Simulation summary

crystal & symmetry & system & method & remark & result \\
\hline
HoHSe & P-6m2 & - & r²SCAN & - & mean longitudinal optical phonon energy 48 meV \\
chalcopyrite AgGaS2 & - & +2.4% biaxial strain in the (100) plane & r²SCAN & - & directional harmonic mean hole mass ⟨1/m_h*⟩⁻¹ 0.522 mₑ; median photon energy hν for optical transitions 6.005 eV; E_strained − E_unstrained 4.751 meV per atom; avg. in-plane stress (+ = tension) 1.512 GPa \\
Ca3SiO & Pnma & O on Si's site & DD-RSH-CAM & further charges may be stable & (+/0) level relative to the valence band maximum 0.28 eV; donor ionization energy (+/0) 0.25 eV \\
Pb5V3O12 & P63/m & gap: own, wavelength: 193, period: 100, width: 30, height: 150 & r²SCAN, with independent particles & - & index of refraction of the film at 193 nm 2.62; film extinction coefficient at 193 nm 1.52 \\